Q: What does r2SCAN give for NaBiW2O8 (space group I-4)?
A: The volume of the conventional unit cell (Z = 2) is 317.5 Å³.

Task: estimate the HSE06 result for MgSc2B6 (space group P6/mmm).
Answer: unit cell volume (Z = 1) 88.40 Å³

Q: What does r2SCAN give for RuGe2 (space group C2/m)?
A: The cell volume (12 atoms) is 186.8 Å³.

Q: What does r2SCAN give for Al₄CdAs₃PSe (space group R3m)?
A: The unit cell volume (hexagonal axes) is 699.9 Å³ and the number of formula units Z is 3.

Q: What does r²SCAN+rVV10 give for SnBi₉La₂O₂Se₇ (space group Cm)?
A: The unit cell volume is 1213 Å³ and the number of formula units Z is 2.

Q: What does PBE+D3 give for gamma-Ni₃₁Si₁₂?
A: The cell volume V is 457.5 Å³, the number of atoms in the cell is 43 and the volume per atom is 10.64 Å³.

Task: estimate the r2SCAN result for HgCdSSe (space group R3m).
Answer: unit cell volume (hexagonal axes) 660.3 Å³ and number of atoms in the cell 24

Task: estimate the PBEsol result for Zn2GeSiAs4 (space group I-42m).
Answer: unit cell volume 350.5 Å³ and number of formula units Z 2

Q: What does PBEsol give for BeCs₄P₂ (space group R-3m)?
A: The cell volume (hexagonal axes) is 810.2 Å³ and the number of formula units Z is 3.

Task: estimate the r2SCAN result for Zr4AgGa (space group I422).
Answer: conventional cell volume (Z = 2) 249.4 Å³

Task: estimate the PBEsol result for GaSb-I.
Answer: unit cell volume (Z = 4) 228.2 Å³

Task: estimate the PBE+D3(BJ) result for ordered Hf₀.₈Zr₀.₂S₂ (space group C2/m).
Answer: conventional cell volume (30 atoms) 649.7 Å³ and volume per atom 21.66 Å³

Task: estimate the PBE result for CdHg2Zn3Se6 (space group Cm).
Answer: unit cell volume 645.7 Å³, number of formula units Z 2 and volume per atom 26.90 Å³

Task: estimate the SevenNet-0+D3(BJ) (machine-learned potential) result for ilmenite-type NbNaO₃.
Answer: unit-cell volume (hexagonal axes) 389.7 Å³, number of formula units Z 6 and volume per atom 12.99 Å³

Task: estimate the revPBE result for MgO (space group Fm-3m).
Answer: cell volume (Z = 4) 78.88 Å³

Task: estimate the PBEsol result for B₆PBi₃Sb₂ (space group P3m1).
Answer: unit cell volume (12 atoms) 215.8 Å³

Q: What does HSE06 give for CaZrPb2O6 (space group F-43m)?
A: The cell volume (40 atoms) is 575.8 Å³ and the volume per atom is 14.40 Å³.

Task: estimate the PBEsol result for Ta2Nb4C3 (space group P-3m1).
Answer: cell volume V 123.8 Å³ and number of atoms in the cell 9

Q: What does PET-OMat-S (machine-learned potential) give for ZnAg₂SiTe₄ (space group I-4)?
A: The conventional cell volume is 491.6 Å³ and the number of formula units Z is 2.

Q: What does optB88-vdW give for Au (space group Fm-3m)?
A: The unit cell volume is 71.81 Å³, the number of atoms in the cell is 4 and the volume per atom is 17.95 Å³.

Task: estimate the r²SCAN+rVV10 result for VAgICl₆ (space group P1).
Answer: volume of the unit cell 242.4 Å³ and number of formula units Z 1

Task: estimate the r²SCAN+rVV10 result for PbCa₃Se₄ (space group Cmmm).
Answer: cell volume V (Z = 2) 428.0 Å³

Task: estimate the MACE-MPA-0 (machine-learned potential) result for TiLaO₃ (space group C2/m).
Answer: unit-cell volume (Z = 4) 305.7 Å³ and volume per atom 15.29 Å³

Task: estimate the r2SCAN result for NbCoGe₂ (space group P4/nmm).
Answer: unit cell volume 117.5 Å³, number of atoms in the cell 8 and volume per atom 14.69 Å³

Task: estimate the PBEsol result for B4SbAsP2 (space group Pm).
Answer: cell volume (Z = 2) 215.2 Å³ and volume per atom 13.45 Å³

Q: What does r²SCAN+rVV10 give for HfNCl (space group R-3m)?
A: The unit cell volume (hexagonal axes, Z = 6) is 304.6 Å³.

Q: What does PBE give for BiBa₂O (space group I4/mcm)?
A: The volume of the unit cell (Z = 4) is 543.4 Å³.

Q: What does optB88-vdW give for HgCs₂IBr₃ (space group Immm)?
A: The cell volume V (14 atoms) is 597.3 Å³.

Task: estimate the r2SCAN result for AlIn₃Sb₂As₂ (space group Amm2).
Answer: cell volume 483.7 Å³ and number of atoms in the cell 16

Task: estimate the r2SCAN result for AgLa (space group Pm-3m).
Answer: cell volume 55.57 Å³ and number of atoms in the cell 2

Task: estimate the r2SCAN result for In₅BP₆ (space group Cm).
Answer: volume of the unit cell (24 atoms) 547.5 Å³

Task: estimate the PET-MAD-S 1.6 (machine-learned potential) result for Sn₂Pb₂Ti₂Zr (space group Fmmm).
Answer: cell volume 637.9 Å³ and number of formula units Z 4